With r2SCAN+rVV10, we obtain for Po1 Zn1 (space group P6$_{3}$mc, no. 186) a magnetic moment of 0.00 μB per formula unit. Calculations on Co1 Mg2 O6 W1 (space group R3, no. 146) with r2SCAN+U yield a net magnetic moment of 0.00 μB per formula unit. Calculations on Ba2CdTe3 (space group Pnma) with r2SCANh yield a total spin moment of 0.00 μB per formula unit. Calculations on Be2 Ge1 La2 Si1 (space group Imm2, no. 44) with DFT-r2SCAN (remark: the magnetic order is undecided) yield a total spin moment of 1.37 μB per formula unit. Calculations on Al2 O5 Si1 (space group Pnnm, no. 58) with DFT-r2SCAN yield a total moment μ$_{tot}$ of 0.00 μB per formula unit. With optB86b-vdW, we obtain for AgCuMn2O4 (space group P-6m2) (remark: not the ground state) a net magnetisation per formula unit of 8.02 Bohr magnetons. With DFT-PBE, we obtain for Hf1 Os4 V1 (space group P6$_{3}$/mmc, no. 194) a magnetic moment per formula unit of 0.00 μB. With r2SCANh, we obtain for Ba1 Mg2 Sb2 (space group P-3m1, no. 164) a magnetic moment of 0.00 μB per formula unit. Calculations on Nb2 O5 Ru1 (space group Cmcm, no. 63) with DFT-r2SCAN yield a magnetic moment of 0.00 μB per formula unit. With r2SCAN+rVV10, we obtain for Sr3In2As4 (space group Pnnm) a total spin moment of 0.00 μB/formula unit. With DFT-PBEsol, we obtain for Co4 Ge2 Pt1 Ru2 Si2 (space group P3m1, no. 156) (remark: another spin order may be lower) a magnetic moment per formula unit of 0.61 μB. Calculations on Ge1 Se2 Sn1 (space group Pmn2$_{1}$, no. 31) with rev-vdW-DF2 yield a magnetic moment of 0.00 μB per formula unit. With DFT-r2SCAN, we obtain for Cu2 Pt1 Zn1 (space group P4/mmm, no. 123) a net moment of 0.00 μB/formula unit. Calculations on TiCrB2 (space group Amm2) with DFT-r2SCAN yield a magnetic moment of 0.00 μB/formula unit. Calculations on C2 Ga1 Mn6 Zn1 (space group P4/mmm, no. 123) with WC (remark: another spin order may be lower) yield a magnetic moment per formula unit of 9.38 μB. With DFT-r2SCAN, we obtain for Be2 N4 Ti3 (space group R-3m, no. 166) a total moment μ$_{tot}$ of 0.00 μB per formula unit. With DFT-r2SCAN, we obtain for Al1 Cs1 O2 (space group Fd-3m, no. 227) a magnetic moment of 0.00 μB/formula unit. Calculations on Nd2 Zn17 (space group R-3m, no. 166) with DFT-r2SCAN (remark: 4f moments left out) yield a net magnetisation per formula unit of 0.00 Bohr magnetons. With DFT-r2SCAN, we obtain for CeVB4 (space group Cmmm) a total moment μ$_{tot}$ of 0.00 μB per formula unit. Calculations on Pt3Ga (space group I4/mcm) with DFT-r2SCAN yield a net magnetic moment of 0.00 μB per formula unit. Calculations on Br9 Cs3 Hg1 Mn2 (space group R3m, no. 160) with r2SCAN+U+rVV10 yield a total magnetic moment of 0.00 μB per formula unit. Calculations on Be2 P3 Zn2 (space group I-4m2, no. 119) with DFT-r2SCAN yield a net magnetic moment of 0.00 μB/formula unit. Calculations on Ce1 Si1 (space group Pnma, no. 62) with SCAN yield a total magnetic moment of 1.51 μB/formula unit. With DFT-PBEsol, we obtain for SmCsSe2 (space group R-3m) (remark: other calculations of this phase find no net moment) a magnetic moment of 5.0 μB/formula unit. Calculations on Ca1 Mn2 P2 (space group P2$_{1}$/m, no. 11) with DFT-PBEsol (remark: doubtful; another spin order may be lower) yield a total moment μ$_{tot}$ of 0.64 μB per formula unit. With DFT-r2SCAN, we obtain for Ag3 Ge4 P6 Sn1 (space group I-42m, no. 121) a net moment of 0.00 μB/formula unit. Calculations on Ag1 Cd1 F18 Na3 Y4 (space group P3, no. 143) with DFT-r2SCAN yield a magnetic moment of 0.00 μB per formula unit. With DFT-r2SCAN, we obtain for Sc2 Si4 Tc3 (space group P2$_{1}$/c, no. 14) a total magnetic moment of 0.00 μB per formula unit. With DFT-r2SCAN, we obtain for B2 La1 Pb1 Pt8 (space group P6/mmm, no. 191) a total magnetic moment of 0.00 μB/formula unit. Calculations on Ta5Tl2Te2 (space group I4/mmm) with DFT-PBEsol yield a net magnetic moment of 0.00 μB/formula unit. With DFT-r2SCAN, we obtain for Mo1 S8 W3 (space group P-6m2, no. 187) a net magnetic moment of 0.00 μB/formula unit. With r2SCAN+rVV10, we obtain for Ca2Eu2Mg2N (space group I41/amd) a magnetic moment of 14.85 μB per formula unit.